Computed values

Calculations on Nb2ZrPb3O9 [Pm] with GGA-PBE yield a cell volume V (15 atoms) of 213.1 Å³.
With r²SCAN+rVV10, we obtain for CrMnCs2O4 [I-4] a cell volume V (Z = 2) of 292.2 Å³ and a volume per atom of 18.26 Å³.
With BEEF-vdW, we obtain for cadmium indium sulfide [Fd-3m] a cell volume V (56 atoms) of 1355 Å³.
Calculations on Pb2Si2Ge3C [Fmm2] with GGA-PBEsol yield a cell volume V of 716.4 Å³ and a number of formula units Z of 4.
With GGA-PBEsol, we obtain for PtNiGeSi [Pmn21] a cell volume V of 112.9 Å³ and a number of atoms in the cell of 8.
With r²SCAN, we obtain for CoMo2B2 [Immm] a cell volume V of 101.3 Å³ and a number of atoms in the cell of 10.
Calculations on ferroelectric sodium nitrite with r²SCAN yield a cell volume V (Z = 2) of 102.4 Å³.
Calculations on Nb5Rh [P2/m] with GGA-PBEsol yield a cell volume V (Z = 1) of 100.5 Å³ and a volume per atom of 16.76 Å³.
With PET-OMat-S (machine-learned potential), we obtain for Y2LaMg2 [Cmcm] a cell volume V (20 atoms) of 598.6 Å³.
Calculations on Al4CaSr [F-43m] with r²SCAN yield a cell volume V of 536.9 Å³ and a number of formula units Z of 4.
With r²SCAN+rVV10, we obtain for lithium aluminum telluride [P-4m2] a cell volume V of 117.2 Å³, a number of atoms in the cell of 4 and a volume per atom of 29.29 Å³.
Calculations on LiNbF6 [P-31c] with optB86b-vdW yield a cell volume V of 230.6 Å³ and a number of formula units Z of 2.
Calculations on IrCaRbH6 [F-43m] with MACE-MPA-0 (machine-learned potential) yield a cell volume V (Z = 4) of 468.9 Å³.
With PET-OMAD-S (machine-learned potential), we obtain for ZnLi6S4 [P63mc] a cell volume V (22 atoms) of 347.2 Å³.
Calculations on UB2C [R-3m] with r²SCAN yield a cell volume V (hexagonal axes, 36 atoms) of 407.2 Å³.
With SevenNet-l3i5 (machine-learned potential), we obtain for CuLiO [Cmme] a cell volume V of 152.5 Å³ and a number of atoms in the cell of 12.
With GGA-PBEsol, we obtain for Ga2ZnMg3P2N8 [P1] a cell volume V of 174.3 Å³, a number of formula units Z of 1 and a volume per atom of 10.89 Å³.
With rigid-ion Morse (force field), we obtain for magnesium zirconate [R-3c] a cell volume V (hexagonal axes) of 362.5 Å³ and a number of atoms in the cell of 30.
Calculations on Al4Cu3YO12 [Im-3] with r²SCAN yield a cell volume V of 359.2 Å³ and a number of formula units Z of 2.
With r²SCAN, we obtain for calcium superoxide [C2] a cell volume V (10 atoms) of 150.1 Å³ and a volume per atom of 15.01 Å³.
With r²SCAN, we obtain for GaNaTe2 [I-42d] a cell volume V (16 atoms) of 541.6 Å³.
Calculations on SnHg4Se6 [C222] with r²SCAN+rVV10 yield a cell volume V (22 atoms) of 639.1 Å³ and a volume per atom of 29.05 Å³.
Calculations on ordered RbMg0.25Cd0.75Cl3 [Im-3m] with r²SCAN+rVV10 yield a cell volume V (40 atoms) of 1078 Å³.
With r²SCAN, we obtain for CeKO2 [R-3m] a cell volume V (hexagonal axes) of 215.2 Å³, a number of formula units Z of 3 and a volume per atom of 17.93 Å³.
Calculations on magnesium orthotellurate [R-3] with r²SCAN+rVV10 yield a cell volume V (hexagonal axes, 60 atoms) of 655.8 Å³ and a volume per atom of 10.93 Å³.
With PET-OMAD-S (machine-learned potential), we obtain for FeSi-type rhenium monosilicide a cell volume V of 107.8 Å³ and a number of atoms in the cell of 8.
Calculations on SnTe2 [P63mc] with r²SCAN+D3(BJ) yield a cell volume V (6 atoms) of 190.2 Å³.
With r²SCAN, we obtain for PbSn3Se2S2 [P4/mmm] a cell volume V of 211.9 Å³ and a number of formula units Z of 1.
Calculations on La2(HPO3)3·H2O [C2/c] with r²SCAN yield a cell volume V of 1944 Å³ and a number of formula units Z of 8.
Calculations on A15 vanadium-gallium with MACE-MPA-0 (machine-learned potential) yield a cell volume V (8 atoms) of 109.3 Å³.
With LDA, we obtain for Ga2In3As5 [R3m] a cell volume V (hexagonal axes) of 764.1 Å³ and a number of formula units Z of 3.
Calculations on rock-salt vanadium monoxide with GGA-PBEsol yield a cell volume V of 73.44 Å³ and a number of atoms in the cell of 8.